compound; space group; case; theory; remark; result
BaZnTe2O7; Ama2; vacancy on the Te sublattice, at (0.25, 0.43, 0.25) on the 4b Wyckoff position; HSE; -; "double donor level (2+/+) above Ev 0.08 eV; double donor level (2+/+) below Ec 3.49 eV; donor level (+/0) above Ev 1.61 eV; donor level (+/0) below Ec 1.96 eV"
SnPO3F; P21/c; vacancy on the F sublattice; DD-RSH-CAM; -; "transition level (+/-) above Ev 3.70 eV; transition level (+/-) below Ec 2.18 eV"
MgZrN2; I41/amd; interstitial N; r²SCAN with HSE06 band edges; further charges may be stable; "triple donor level (3+/2+) above Ev 0.39 eV; triple donor level (3+/2+) below Ec 1.21 eV; double donor level (2+/+) above Ev 0.65 eV; double donor level (2+/+) below Ec 0.95 eV; donor level (+/0) above Ev 0.81 eV; donor level (+/0) below Ec 0.79 eV"
m-ZrO2; -; F–H complex (F_O–H_i); PBE0; -; transition level (2+/0) above Ev 4.15 eV
mullite-type Bi2Al4O9; -; vacancy on the Bi sublattice; HSE; further charges may be stable; "transition level (+/2-) above Ev 1.35 eV; transition level (+/2-) below Ec 2.75 eV; triple acceptor level (2-/3-) above Ev 1.53 eV; triple acceptor level (2-/3-) below Ec 2.57 eV"
ordered Hf0.5Zr0.5O2; Pc; W–vacancy complex (W_Hf–V_Hf), atomically ordered alloy; HSE; "W_Hf–v_Hf can rearrange into a lower defect; a level of W_Hf–v_Hf may be missing"; "triple acceptor level (2-/3-) above Ev 3.88 eV; triple acceptor level (2-/3-) below Ec 1.70 eV"
Bi6Ti3TeO18; P1; Al replacing Ti, 1a position with (x, y, z) = (0.19, 0.05, 0.42); HSE; -; "transition level (+/-) above Ev 0.76 eV; transition level (+/-) below Ec 2.99 eV"
Ba2CaAl2As4; C2/m; C replacing As, 4i site at (0.21, 0, 0.18); r²SCAN+rVV10 with HSE06 band edges; -; "acceptor level (0/-) above Ev 0.04 eV; acceptor level (0/-) below Ec 0.80 eV"
Ag3NbSe2S2; Cmm2; Cr replacing Nb; r²SCAN+rVV10 with HSE06 band edges; further charges may be stable; "acceptor level (0/-) above Ev 0.68 eV; acceptor level (0/-) below Ec 1.60 eV"
orthorhombic perovskite ScAlO3; -; vacancy on the Sc sublattice; HSE; -; "triple acceptor level (2-/3-) above Ev 1.70 eV; triple acceptor level (2-/3-) below Ec 4.87 eV"
ordered Mg0.5Zn0.5Se; P-4m2; Fe replacing Mg; r²SCAN+rVV10 with HSE06 band edges; -; "donor level (+/0) above Ev 1.06 eV; donor level (+/0) below Ec 1.88 eV; acceptor level (0/-) above Ev 2.88 eV; acceptor level (0/-) below Ec 0.06 eV"
rock-salt SrSe; -; vacancy on the Se sublattice; r²SCAN+rVV10 with HSE06 band edges; further charges may be stable; "double donor level (2+/+) above Ev 1.24 eV; double donor level (2+/+) below Ec 1.83 eV; donor level (+/0) above Ev 2.51 eV; donor level (+/0) below Ec 0.55 eV"
wurtzite AlN; P63mc; Ti replacing Al; r²SCAN; -; "donor level (+/0) above Ev 3.25 eV; acceptor level (0/-) above Ev 4.40 eV"
orthorhombic CaZrO3; -; Al replacing Zr; r²SCAN with HSE06 band edges; further charges may be stable; "acceptor level (0/-) above Ev 1.24 eV; acceptor level (0/-) below Ec 4.40 eV"
a-O66.67Hf33.33; -; Ga replacing Hf, average over sites; HSE; "this method failed its lab check; a learned potential made the glass"; "transition level (-/3-) above Ev 4.52 eV; transition level (-/3-) below Ec 1.09 eV"
ordered Ga0.875Al0.125P; F-43m; Cr replacing Ga, 4a position with (x, y, z) = (0, 0, 0); HSE; -; "donor level (+/0) above Ev 0.24 eV; donor level (+/0) below Ec 2.03 eV; acceptor level (0/-) above Ev 1.11 eV; acceptor level (0/-) below Ec 1.16 eV; double acceptor level (-/2-) above Ev 2.04 eV; double acceptor level (-/2-) below Ec 0.23 eV"
BaSn2O3; C2/c; interstitial O; HSE; further charges may be stable; "transition level (0/2-) above Ev 1.35 eV; transition level (0/2-) below Ec 0.38 eV"
Lu4Hf3O12; P-1; interstitial Lu; HSE; -; "triple donor level (3+/2+) above Ev 4.68 eV; triple donor level (3+/2+) below Ec 1.52 eV; double donor level (2+/+) above Ev 4.83 eV; double donor level (2+/+) below Ec 1.37 eV"
ZrS2; R-3m; F replacing S, 6c site (0, 0, 0.21); r²SCAN+rVV10 with HSE06 band edges; -; "donor level (+/0) above Ev 1.62 eV; donor level (+/0) below Ec 0.02 eV"
α-GaN; -; C–Sc complex (C_N–Sc_Ga); r²SCAN; -; "transition level (3+/0) above Ev -0.38 eV; acceptor level (0/-) above Ev 0.96 eV"
Mg2(SeO3)F2; Pnma; F-on-O antisite, 4c site (0.16, 0.25, 0.1); HSE; -; "donor level (+/0) above Ev 2.52 eV; donor level (+/0) below Ec 4.29 eV; acceptor level (0/-) above Ev 4.27 eV; acceptor level (0/-) below Ec 2.54 eV"
wurtzite ZnSe; -; vacancy on the Zn sublattice; r²SCAN with HSE06 band edges; further charges may be stable; "transition level (2+/0) above Ev 0.22 eV; transition level (2+/0) below Ec 2.24 eV; double acceptor level (-/2-) above Ev 0.89 eV; double acceptor level (-/2-) below Ec 1.57 eV"
AgIn3P2Te2; P-4m2; P-on-Te antisite; r²SCAN+rVV10 with HSE06 band edges; -; "acceptor level (0/-) above Ev 0.63 eV; acceptor level (0/-) below Ec 0.09 eV"
ordered Mg0.75Zn0.25O; P-43m; vacancy on the Mg sublattice; r²SCAN with HSE06 band edges; -; "double acceptor level (-/2-) above Ev 3.09 eV; double acceptor level (-/2-) below Ec 1.36 eV"